Simulation summary

Ti7NbN8 (Fm-3m)
functional: r²SCAN
root-mean-square displacement of Ti along one axis at 298 K: 0.060 Å
root-mean-square displacement of Nb along one axis at 298 K: 0.055 Å
root-mean-square displacement of N along one axis at 298 K: 0.058 Å

L12 Mg3In (Pm-3m), (110) surface, ending in half a plane of MgIn over 2 Mg
functional: r²SCAN
displacement of surface magnesium atoms away from the middle of the slab: -0.11 Å
displacement of surface indium atoms away from the middle of the slab: -0.19 Å

WRe4OsC3 (P-6m2)
functional: r²SCAN
B_0: 418 GPa

Ba2ScNaO4 (P4/mmm)
functional: r²SCAN
remark: doubtful
harmonic average of the effective mass of holes over crystal directions: 0.922 m₀